DFT results

Compound & Space group & System & Theory & Remark & Result \\
\hline
AgBi2InS5 & Cmc21 & holes & HSE06 + spin-orbit coupling & - & Seebeck coefficient at 900 K (doping 1e+18 per cm³) 690 μV/K; Seebeck coefficient at 900 K (doping 1e+19 per cm³) 493 μV/K; Seebeck coefficient at 900 K (doping 1e+20 per cm³) 296 μV/K; Seebeck coefficient at 900 K (doping 1e+21 per cm³) 111 μV/K \\
K3NaRu2O8 & C2/c & - & r²SCAN & - & field gradient Vzz (Na) -0.49 ×10²¹ V/m²; field gradient's asymmetry (Na) 0.58; quadrupole coupling size (Na) 1.24 MHz; highest NQR line (Na) 0.655 MHz; field gradient Vzz (Ru) 2.26 ×10²¹ V/m²; field gradient's asymmetry (Ru) 0.86 \\
Mo2N & P-31m & - & PET-OMat-S (machine-learned potential) & without LO-TO splitting & highest zone-center phonon 567 cm⁻¹ \\
Zn4OTe3 & P-43m & - & PBEsol & - & lowest optical phonon at the zone centre (negative if imaginary) 58.49 cm⁻¹ \\
Ga$_2$SiS & I-42d, #122 & Si vacancy (V$_\text{Si}$), in the growth that favours it most & r²SCAN with HSE06 band edges & further charges may be stable & formation energy with Fermi level at valence band top (charge -2) 3.79 eV \\
tetragonal NaBH$_4$ & P4$_2$/nmc, #137 & H vacancy (V$_\text{H}$) & r²SCAN with HSE06 band edges & - & emission width at 300 K (hole capture at charge 0) 0.89 eV \\
ZrOSe & P213 & - & r²SCAN+rVV10 & - & mean surface energy of the equilibrium shape 0.96 J/m²; share of the equilibrium shape on its main form of face 51 %; flatness of the equilibrium shape 1; elongation of the equilibrium shape 1; sphericity of the equilibrium shape 0.94; formation energy of a 5 nm particle -2.544 eV per atom \\
Rb$_2$EuMgBi$_2$ & P-4m2, #115 & - & r²SCAN+rVV10 & - & field gradient Vzz (Rb) -1.12 ×10²¹ V/m²; field gradient's asymmetry (Rb) 0.32; quadrupole coupling size (Rb) 3.61 MHz; highest NQR line (Rb) 1.83 MHz; field gradient Vzz (Eu) 2.21 ×10²¹ V/m²; field gradient's asymmetry (Eu) 0.00 \\